{"compound": "triclinic ordered CuIn0.5Al0.5Se1.5S0.5", "space_group": "P1, No. 1", "method": "r²SCAN", "cell volume [Å³]": 177.1, "number of atoms in the cell": 8}
{"compound": "monoclinic ordered Zr0.75Ti0.25CoGe", "space_group": "Pm, No. 6", "method": "PET-OMat-S (machine-learned potential)", "cell volume [Å³]": 182.3, "number of atoms in the cell": 12, "volume per atom [Å³]": 15.19}
{"compound": "tetragonal AmCe3O16V4", "space_group": "P-4m2, No. 115", "method": "r²SCAN+U", "cell volume (24 atoms) [Å³]": 352.3, "volume per atom [Å³]": 14.68}
{"compound": "tetragonal Cs2F3K", "space_group": "I4/mmm, No. 139", "method": "MS1", "cell volume (Z = 2) [Å³]": 396.2}
{"compound": "ζ′-Au5Sn", "method": "GGA-PBEsol", "cell volume (hexagonal axes, 18 atoms) [Å³]": 321.8}
{"compound": "Ti2Mo2N3", "space_group": "C2/m", "method": "r²SCAN", "cell volume (14 atoms) [Å³]": 150.9}
{"compound": "LaYSn2", "space_group": "P4/mmm", "method": "PET-OMat-S (machine-learned potential)", "cell volume (4 atoms) [Å³]": 114.9}
{"compound": "hexagonal AlYZn4", "space_group": "P6/mmm, No. 191", "method": "HSE06", "cell volume [Å³]": 107.3, "number of formula units Z": 1}